* NaGaSi2N4 (Pc): r2SCAN+rVV10 E_f -1.04 eV/atom
* MgCu2-type BaPd2: PET-OMAD-S (machine-learned potential) volume 20.7 A^3/atom